Calculated properties

## ordered Ta0.5Nb0.5Si2 (space group P6422)
r2SCAN meta-GGA results
incompressibility: 190 GPa

## YNi2SbO6 (space group R3)
r2SCAN+U results
incompressibility: 170 GPa

## Zn(H2PO4)2·2H2O (space group P21/c)
r2SCAN+rVV10 results
incompressibility: 54 GPa

## Ti2AlGe3 (space group Amm2)
r2SCAN meta-GGA results
incompressibility: 120 GPa

## Ti2S3 (space group C2/m)
r2SCAN meta-GGA results
incompressibility: 85 GPa

## CaB2C6 (space group Fmm2)
r2SCAN+rVV10 results
incompressibility: 141 GPa

## TbAl3 (space group R-3m)
r2SCAN meta-GGA results
incompressibility: 81 GPa

## LaCu4P3 (space group P4/mmm)
r2SCAN meta-GGA results
incompressibility: 109 GPa

## rock-salt LaS (space group Fm-3m)
AM05 results
incompressibility: 88 GPa
experimental value: bulk modulus = 83 GPa (fcc)

## Mn3Ni3N2 (space group C2)
r2SCAN meta-GGA results
incompressibility: 121 GPa

## Ti2MnSi2 (space group P4/mbm)
r2SCAN meta-GGA results
incompressibility: 135 GPa

## PtPd2Au (space group P4/mmm)
PET-OMat-S (machine-learned potential) results
incompressibility: 173 GPa

## CaScIn2 (space group P4/mmm)
r2SCAN meta-GGA results
incompressibility: 54 GPa

## CuRh(SO4)2 (space group C2/m)
r2SCAN meta-GGA results
incompressibility: 64 GPa

## Ge6S7 (space group Cmcm)
r2SCAN+D4 results
incompressibility: 24 GPa

## LuN (space group Fm-3m)
r2SCAN meta-GGA results
incompressibility: 186 GPa

## Y3Mg3Pd2Ag (space group P-62m)
r2SCAN meta-GGA results
incompressibility: 71 GPa

## La6RuIr2Pd (space group R3)
r2SCAN meta-GGA results
incompressibility: 51 GPa

## Mg2Hg (space group R-3m)
r2SCAN meta-GGA results
incompressibility: 46 GPa

## Sr4AgZn (space group P4/mmm)
r2SCAN meta-GGA results
incompressibility: 18 GPa

## La3GeS2 (space group Immm)
r2SCAN+rVV10 results
incompressibility: 74 GPa

## β-AuSe (space group C2/m)
r2SCAN+rVV10 results
incompressibility: 33 GPa

## Ba4AlInSn2Bi2 (space group Pm)
PET-OMAD-S (machine-learned potential) results
incompressibility: 25 GPa

## Mg3Y3RhPd2 (space group P-62m)
DFT (PBEsol) results
incompressibility: 80 GPa

## KCuC2 (space group P42/mmc)
r2SCAN meta-GGA results
incompressibility: 33 GPa

## Ta4Mo3S14 (space group R3)
r2SCAN meta-GGA results
incompressibility: 42 GPa

## Zr2TcAl (space group P4/mmm)
r2SCAN meta-GGA results
incompressibility: 141 GPa

## Y3Sb2Te (space group P-3m1)
r2SCAN meta-GGA results
incompressibility: 63 GPa

## Nb2NiP (space group P21/m)
r2SCAN meta-GGA results
incompressibility: 226 GPa

## CsBaTaS4 (space group P21/m)
r2SCAN+rVV10 results
incompressibility: 13 GPa

## Cs2Pd3S4 (space group Fmmm)
r2SCAN+rVV10 results
incompressibility: 30 GPa

## Pd3Ag2Cu2 (space group C2/m)
PET-OMat-S (machine-learned potential) results
incompressibility: 132 GPa